| Compound | Space group | Method | Result |
|---|---|---|---|
| orthorhombic Ba(SeH)2 | Pnma, #62 | r2SCAN+rVV10 | unit cell volume (Z = 4) 510.8 Å³; volume per atom 25.54 Å³ |
| cubic MgScYAl | F-43m, #216 | DFT (r2SCAN) | unit cell volume 365.4 Å³; number of formula units Z 4 |
| trigonal PdAgCu | P3m1, #156 | rMS-RPBEl | unit cell volume 43.76 Å³; number of formula units Z 1 |
| orthorhombic Ba2Nb2O5N | Cmcm, #63 | DFT (r2SCAN) | unit cell volume (80 atoms) 1150 Å³; volume per atom 14.38 Å³ |